HSE06 hybrid DFT predicts that layered LiCoO2 has an electronic permittivity of 4.91, a refractive index of 2.22, a birefringence of 0.502, a reflectance below the gap of 0.143 and an electronic polarisability of 4.30 Å³ per formula unit. r2SCAN meta-GGA gives Mg2Co3Sb in R-3m a quadrupole coupling size (Co) of 29.7 MHz, a highest NQR line (Co) of 6.13 MHz, a field gradient Vzz (Sb) of -9.78 ×10²¹ V/m², a field gradient's asymmetry (Sb) of 0.00, a quadrupole coupling size (Sb) of 128 MHz and a highest NQR line (Sb) of 38.5 MHz. r2SCAN meta-GGA gives SrPd2GaGe in P4/nmm an electrons per atom (filled shells, Ge 4s) of 1.5, a band centre from the Fermi level (filled shells, Ge 4s) of -8.84 eV, an electrons per atom (filled shells, Ge 4p) of 3.1 and a band centre from the Fermi level (filled shells, Ge 4p) of -3.05 eV. r²SCAN+rVV10 predicts that tetragonal IrO2(110) on rhombohedral Bi2Te2Se(0001) has a shortest distance across of 2.19 Å.